r²SCAN run on YPt4GaAl2 [No. 166] finished: (ρλ)_max (worst transport axis) = 40.3 ×10⁻¹⁶ Ω m²
r²SCAN run on Nb4ZnSnC2 [No. 187] finished: (ρλ)_max (worst transport axis) = 17.5 ×10⁻¹⁶ Ω m²
r²SCAN run on ScCuIn [No. 187] finished: (ρλ)_max (worst transport axis) = 17.3 ×10⁻¹⁶ Ω m²
r²SCAN run on ordered Sc3SiTe0.5Se1.5 [No. 12] finished: (ρλ)_max (worst transport axis) = 36.8 ×10⁻¹⁶ Ω m²